Calculations on the tetragonal CuBSe2(101)/hexagonal MoTe2(0001) interface with r²SCAN+rVV10 yield a work of separation of 0.426 J/m², a shortest distance across of 2.62 Å and an interface dipole of 0.374 eV.
Calculations on Fd-3m ScNi2(111) on P63/mmc Pr(0001) with r²SCAN+rVV10 yield a work of separation of 3.28 J/m², a shortest distance across of 2.57 Å and a contact potential of 1.36 eV.